Simulation summary

In₂PAs (space group P-4m2); PBE+D3(BJ); unit-cell volume (4 atoms): 108.9 Å³
Zn₄SSe₂Te (space group P3m1); GGA-PBEsol; cell volume (8 atoms): 183.1 Å³
Ba₆ZrO₈ (space group Fm-3m); rigid-ion Morse (force field); volume of the unit cell: 1265 Å³; number of formula units Z: 4
monoclinic WO₂; revPBE+D3; cell volume (Z = 4): 134.2 Å³
ScNi₂Zn (space group I4/mmm); r²SCAN; volume of the conventional unit cell (8 atoms): 106.9 Å³
HInO2 (space group Pmn21); GGA-PBEsol; unit cell volume (Z = 2): 79.42 Å³; volume per atom: 9.928 Å³
Zr₂VPd₉ (space group P4/mmm); r²SCAN; volume of the conventional unit cell: 186.8 Å³; number of formula units Z: 1; volume per atom: 15.57 Å³
ScSnTe3 (space group P21/m); r2SCAN+rVV10; unit cell volume: 316.7 Å³; number of formula units Z: 2
ZrGe2 (space group Fddd); SCAN; volume of the conventional unit cell (24 atoms): 428.6 Å³
Fe₂SbO₆ (space group C2); r2SCAN+U; unit cell volume: 192.1 Å³; number of atoms in the cell: 18
CSe₂ (space group P4₂/mnm); vdW-DF-cx; unit-cell volume: 180.7 Å³; number of formula units Z: 2
Ti2RhS4 (space group C2/m); GGA-PBEsol; cell volume: 221.5 Å³; number of atoms in the cell: 14